formula & symmetry & method & result \\
\hline
LaPdAuSi$_{2}$ & #119 & DFT-r2SCAN & modulus of rigidity (G) 58.2 GPa; Young's modulus 151 GPa; Poisson's ratio 0.30; mass density 8.76 g cm⁻³; bulk modulus under hydrostatic loading 123 GPa; universal anisotropy 0.31 \\
TiPd6Zn5 & P2/m & DFT-r2SCAN & modulus of rigidity (G) 58.6 GPa; Young's modulus 157 GPa; Poisson's ratio 0.34; mass density 9.89 g cm⁻³; bulk modulus under hydrostatic loading 163 GPa; universal anisotropy 1.3 \\
Sr$_{2}$Sn$_{3}$O$_{8}$ & #186 & DFT-r2SCAN & modulus of rigidity (G) 30 GPa; Young's modulus 82 GPa \\
Ca$_{2}$Cu$_{5}$O$_{7}$ & #10 & r2SCAN+U+rVV10 & modulus of rigidity (G) 50 GPa; Young's modulus 133 GPa \\
ZrZn$_{2}$Sn & #123 & DFT-r2SCAN & modulus of rigidity (G) 63.1 GPa; Young's modulus 157 GPa; Poisson's ratio 0.24; mass density 7.80 g cm⁻³; bulk modulus under hydrostatic loading 102 GPa; universal anisotropy 0.02 \\
Cr$_{3}$NiRh$_{12}$ & #123 & DFT-r2SCAN & modulus of rigidity (G) 143 GPa; Young's modulus 358 GPa; Poisson's ratio 0.25; mass density 11.2 g cm⁻³; bulk modulus under hydrostatic loading 241 GPa; universal anisotropy 0.44 \\
Nb$_{2}$Pt$_{9}$Cu & #123 & DFT-r2SCAN & modulus of rigidity (G) 98.3 GPa; Young's modulus 261 GPa; Poisson's ratio 0.33; mass density 18.2 g cm⁻³; bulk modulus under hydrostatic loading 256 GPa; universal anisotropy 0.42 \\
Ni$_{7}$Al & #139 & DFT-PBEsol & modulus of rigidity (G) 101 GPa; Young's modulus 262 GPa \\
Na2Mg(SeO4)2·2H2O & P-1 & DFT-r2SCAN & modulus of rigidity (G) 25.3 GPa; Young's modulus 64.0 GPa; Poisson's ratio 0.27; mass density 3.17 g cm⁻³; bulk modulus under hydrostatic loading 44.4 GPa; universal anisotropy 0.89 \\
Cu2In2Te3S & C2 & DFT-r2SCAN & modulus of rigidity (G) 23 GPa; Young's modulus 60 GPa \\
Ba$_{2}$GeSi & #38 & DFT-r2SCAN & modulus of rigidity (G) 20.6 GPa; Young's modulus 51.3 GPa; Poisson's ratio 0.25; mass density 4.82 g cm⁻³; bulk modulus under hydrostatic loading 33.3 GPa; universal anisotropy 1.3 \\
Mg$_{2}$Cu$_{9}$In & #166 & DFT-r2SCAN & modulus of rigidity (G) 31.1 GPa; Young's modulus 85.5 GPa; Poisson's ratio 0.38; mass density 7.34 g cm⁻³; bulk modulus under hydrostatic loading 114 GPa; universal anisotropy 0.67 \\